Simulation summary

Within DFT-r2SCAN, ScRh2Sn2 intermetallic (P4/nmm) is found to have a cell volume of 199.9 Å³ and a number of formula units Z of 2. Within BEEF-vdW, cubic RbBH4 (F-43m) is found to have a unit cell volume of 362.6 Å³, a number of formula units Z of 4 and a volume per atom of 15.11 Å³. SnZnPbMgTe4 (P2/m) was studied in PET-MAD-S 1.6 (machine-learned potential), where its unit cell volume (Z = 1) equals 233.0 Å³. Cu2SbBr (P3m1) was studied in DFT-PBEsol, where its unit cell volume (4 atoms) equals 85.90 Å³. Within DFT (LDA), SnZn2Li6Pd6Ge (Fmm2) is found to have a volume of the conventional unit cell (64 atoms) of 878.4 Å³. PbGeSi10 (P1) was studied in DFT-PBE, where its unit cell volume (12 atoms) equals 264.4 Å³. In5P2As3 (I-4m2) was studied in DFT (LDA), where its volume of the unit cell (20 atoms) equals 522.7 Å³. the magnesium gallium oxide Mg2Ga2O5 (P-1) was studied in DFT-r2SCAN, where its cell volume V (Z = 4) equals 357.5 Å³ and its volume per atom equals 9.930 Å³.